Simulation summary

Compound, Space group, Functional, Density of states at the Fermi energy [per eV per atom]
CaLaBiFeO6, Pc, r2SCAN+U, 0.065
Co19Si8B4, C2, DFT-r2SCAN, 0.29
Sc2V3Si4, P2_1/c, DFT-r2SCAN, 0.45
MnRh3H4, Pm-3m, DFT-r2SCAN, 0.24
HfTaB4, Immm, DFT-r2SCAN, 0.21
Ca2InBiSb, P21/m, r2SCAN+rVV10, 0.18
Y2FePt9, P4/mmm, DFT-r2SCAN, 0.61
NiTeSe4, C2/m, r2SCAN+rVV10, 0.45
MgNi2Al3, P4/mmm, DFT-r2SCAN, 0.35
Tl2TeSe3, C2/c, r2SCAN+rVV10, 0.029
Nb3IrPt2, P4/mmm, DFT-r2SCAN, 0.61
MnPd4In, C2/m, DFT-r2SCAN, 0.35
ZrFe3, P63/mmc, DFT-r2SCAN, 0.50
VNiPd14, P4/mmm, DFT-r2SCAN, 1.10
NiCuSi, P6_3/mmc, DFT-r2SCAN, 0.23
La3Pt8Ga3, C2/m, DFT-r2SCAN, 0.32
LaFe2In, Pmma, DFT-r2SCAN, 0.78
ZrPdGe, Pnma, DFT-r2SCAN, 0.062
Hf2Ag, I4/mmm, DFT-r2SCAN, 0.37
CuZnGaF6, P-31c, DFT-r2SCAN, 0.048
Mg2Zn2Al3, C2/m, DFT-r2SCAN, 0.33
Zr2Mn17, Cm, DFT-r2SCAN, 0.66
YPdAu2, Fmmm, DFT-r2SCAN, 0.33
La4AuSeS2, P2/m, r2SCAN+rVV10, 0.79